First-principles data

| crystal | space group | case | theory | workfunction [eV] |
|---|---|---|---|---|
| TaNb2B4 | Immm | (150) surface | DFT-r2SCAN | 4.5 |
| Zr4PtGa | I422 | (111) surface | DFT-r2SCAN | 3.8 |
| Re3Ni | P63/mmc | (0001) surface, no spin | DFT-r2SCAN | 5.4 |
| (10-12) trigonal Sc₂Co₃Ga surface | P-3m1, trigonal | - | DFT-r2SCAN | 3.3 |
| (100) orthorhombic CoPt₂Cu₄ surface | Immm, orthorhombic | thickness t = 6.7 Å | r²SCAN+rVV10 | 4.6 |
| (100) monoclinic La₅Bi₂O₁₂ surface | C2/m, monoclinic | outermost layer LaBi₂O₄, subsurface 2 O | DFT-r2SCAN | 4.4 |
| NpAl2 | Fd-3m | (110) surface, ending in Al over NpAl | DFT-r2SCAN | 4.2 |
| 2-MnP4 | P-1 | (10-1) surface, ending in P over P and Mn | DFT-r2SCAN | 5.3 |